DFT results

Q: What does r2SCAN give for Ta4Co2N (space group Fd-3m, cubic)?
A: The unit cell volume (Z = 16) is 1541 Å³.

Task: estimate the rev-vdW-DF2 result for Y2CI2 (space group P-3c1, trigonal).
Answer: unit cell volume 1915 Å³ and number of formula units Z 14

Q: What does PET-MAD-S 1.6 (machine-learned potential) give for Fr2HfF6 (space group P-3m1, trigonal)?
A: The unit cell volume (9 atoms) is 197.4 Å³.

Task: estimate the r2SCAN result for GaAlBP3 (space group Imm2, orthorhombic).
Answer: unit cell volume (Z = 2) 207.6 Å³

Q: What does MACE-MPA-0 (machine-learned potential) give for Mg3SeTe2 (space group P-3m1, trigonal)?
A: The unit cell volume is 147.8 Å³, the number of atoms in the cell is 6 and the volume per atom is 24.63 Å³.

Q: What does PBE give for CoIr3 (space group Pm-3m)?
A: The unit cell volume (Z = 1) is 54.35 Å³.

Task: estimate the PBE+U result for lanthanum copper oxide (space group Fmmm, orthorhombic).
Answer: unit cell volume 407.3 Å³ and number of atoms in the cell 28

Q: What does PBE+D3 give for LiBa4Ga5Se12 (space group P-421c)?
A: The unit cell volume (Z = 2) is 1201 Å³ and the volume per atom is 27.30 Å³.

Q: What does r2SCAN give for Li2ZnO2 (space group P3221)?
A: The unit cell volume is 138.8 Å³ and the number of atoms in the cell is 15.

Q: What does MS2 give for HfCoSi (space group F-43m)?
A: The unit cell volume is 188.8 Å³ and the number of atoms in the cell is 12.

Task: estimate the SevenNet-l3i5+D3(BJ) (machine-learned potential) result for ditantalum pentoxide (space group Cmmm, orthorhombic).
Answer: unit cell volume (14 atoms) 196.2 Å³

Q: What does SCAN give for VMo4Si10 (space group I4/mmm)?
A: The unit cell volume is 394.6 Å³, the number of formula units Z is 2 and the volume per atom is 13.15 Å³.

Q: What does vdW-DF3-opt2 give for wurtzite magnesium telluride?
A: The unit cell volume is 135.1 Å³, the number of formula units Z is 2 and the volume per atom is 33.77 Å³.

Task: estimate the r²SCAN+rVV10 result for cinnabar mercury(II) telluride.
Answer: unit cell volume 185.0 Å³, number of formula units Z 3 and volume per atom 30.84 Å³

Task: estimate the HSE06+D3 result for SbAsTeSe2 (space group P21/c, monoclinic).
Answer: unit cell volume (20 atoms) 526.0 Å³ and volume per atom 26.30 Å³

Task: estimate the r2SCAN result for CuAu-I ordered InGaAs2 (space group P-4m2, tetragonal).
Answer: unit cell volume 102.1 Å³, number of formula units Z 1 and volume per atom 25.53 Å³

Task: estimate the r2SCAN result for antiperovskite Li3TeH.
Answer: unit cell volume 73.09 Å³, number of formula units Z 1 and volume per atom 14.62 Å³

Q: What does PET-OMat-S (machine-learned potential) give for ordered Sc0.5Al0.5N (space group Pna21, orthorhombic)?
A: The unit cell volume (16 atoms) is 197.7 Å³.

Q: What does r2SCAN give for CuFe2S3Br (space group Cm, monoclinic)?
A: The unit cell volume (14 atoms) is 295.8 Å³ and the volume per atom is 21.13 Å³.

Q: What does PBEsol give for ZrNbN2 (space group P-1, triclinic)?
A: The unit cell volume is 88.46 Å³, the number of formula units Z is 2 and the volume per atom is 11.06 Å³.

Q: What does PBEsol give for ordered Mg0.25Cd0.5Hg0.25Se (space group I-42m, tetragonal)?
A: The unit cell volume is 444.4 Å³, the number of atoms in the cell is 16 and the volume per atom is 27.77 Å³.

Q: What does PET-MAD-S 1.6 (machine-learned potential) give for Pb2ClF5 (space group I4mm)?
A: The unit cell volume (Z = 2) is 395.4 Å³.

Task: estimate the r²SCAN+U result for Y5W2O12 (space group C2/m, monoclinic).
Answer: unit cell volume (38 atoms) 503.5 Å³ and volume per atom 13.25 Å³

Q: What does r2SCAN give for V2Nb3Ta2C7 (space group R3m)?
A: The unit cell volume (hexagonal axes, Z = 3) is 445.0 Å³.